Computed values

Within DFT (r2SCAN), Na2Tl2PtO6 (C2/m) is found to have a unit cell volume (Z = 2) of 309.8 Å³ and a volume per atom of 14.08 Å³.
Within DFT (r2SCAN), HfZrAg (P4/nmm) is found to have a volume of the conventional unit cell of 124.8 Å³ and a number of atoms in the cell of 6.
clinoenstatite (magnesium metasilicate) was studied in DFT (PBE), where its cell volume V equals 432.6 Å³ and its number of atoms in the cell equals 40.
gallium selenide (P63mc) was studied in DFT (PBE), where its unit cell volume equals 459.0 Å³ and its number of formula units Z equals 8.
Li3SbSe4 (I4/mmm) was studied in SevenNet-l3i5 (machine-learned potential), where its cell volume V equals 334.9 Å³ and its number of atoms in the cell equals 16.
FeIr3 (Pmm2) was studied in DFT (r2SCAN), where its unit cell volume equals 55.20 Å³, its number of formula units Z equals 1 and its volume per atom equals 13.80 Å³.
Within DFT (PBEsol), Ba3GeSe4 (P4/mmm) is found to have a unit cell volume of 258.4 Å³ and a number of formula units Z of 1.
Li2AlRhO4 (P2/m) was studied in N12, where its volume of the conventional unit cell equals 68.69 Å³, its number of atoms in the cell equals 8 and its volume per atom equals 8.586 Å³.